compound; space group; functional; result
GdPt2Sb2Y; R3m; PET-OMat-S (machine-learned potential); cell volume V (hexagonal axes, 18 atoms) 439.9 Å³
Pd6AlSn2; P-62m; r2SCAN meta-GGA; "cell volume V (9 atoms) 146.6 Å³; volume per atom 16.29 Å³"
Al2Cd3Se6; R3; r2SCAN meta-GGA; unit cell volume (hexagonal axes, 33 atoms) 915.6 Å³
Ba2AlNbO6; Fm-3m; MACE-MPA-0 (machine-learned potential); unit cell volume (Z = 4) 522.1 Å³
Bi3Sb; Pnma; r2SCAN+D4; unit cell volume (Z = 4) 548.8 Å³
TlBaBi2Nb3O12; R32; r2SCAN meta-GGA; "volume of the conventional unit cell (hexagonal axes) 1004 Å³; number of formula units Z 3; volume per atom 17.62 Å³"
beta-cristobalite O2Si; I-42d; r2SCAN meta-GGA; cell volume V (Z = 4) 180.4 Å³
GeSi2; I41/amd; r2SCAN meta-GGA; "unit cell volume (Z = 4) 250.5 Å³; volume per atom 20.87 Å³"
alpha-Pt2Si; -; HSE06 hybrid DFT; unit cell volume (Z = 2) 92.10 Å³
MgTlBiCl6; P312; rMS-RPBEl; "volume of the conventional unit cell 309.0 Å³; number of formula units Z 1; volume per atom 34.33 Å³"
O3PbZr; R-3; GGA-PBEsol; "unit cell volume (hexagonal axes) 490.0 Å³; number of atoms in the cell 30; volume per atom 16.33 Å³"
Li2Au3Cl6; C2/m; optB88-vdW; "volume of the conventional unit cell 485.6 Å³; number of formula units Z 2; volume per atom 22.07 Å³"
In4N3Sb; R3m; PET-OMat-S (machine-learned potential); "volume of the conventional unit cell (hexagonal axes, 24 atoms) 477.8 Å³; volume per atom 19.91 Å³"
GeNi2Ru; Fm-3m; vdW-DF; "conventional cell volume 209.8 Å³; number of atoms in the cell 16; volume per atom 13.11 Å³"
TiPd2In; P63/mmc; r2SCAN meta-GGA; "volume of the conventional unit cell (8 atoms) 138.3 Å³; volume per atom 17.28 Å³"
ScN; P63/mmc; SevenNet-l3i5 (machine-learned potential); "conventional cell volume 54.42 Å³; number of formula units Z 2"
C8Mo3Si5; P3m1; r2SCAN meta-GGA; "unit cell volume 181.1 Å³; number of atoms in the cell 16; volume per atom 11.32 Å³"
Cd3Hg2S2Te3; R3m; GGA-PBEsol; conventional cell volume (hexagonal axes, 30 atoms) 912.1 Å³
S3Y4Zn; I4/mmm; r2SCAN meta-GGA; "volume of the unit cell (Z = 2) 353.6 Å³; volume per atom 22.10 Å³"
GeTe; P6_3/mmc; WC; cell volume V (4 atoms) 108.6 Å³
GaNi2TcTi2; P-3m1; r2SCAN meta-GGA; unit cell volume (Z = 1) 79.80 Å³
YTaIr; Imma; r2SCAN meta-GGA; "volume of the conventional unit cell 236.9 Å³; number of atoms in the cell 12"
Cd4KP3; Amm2; r2SCAN meta-GGA; "volume of the conventional unit cell 411.7 Å³; number of atoms in the cell 16"
La2SnTe3; P42/nmc; r2SCAN+rVV10; "conventional cell volume (Z = 2) 379.0 Å³; volume per atom 31.58 Å³"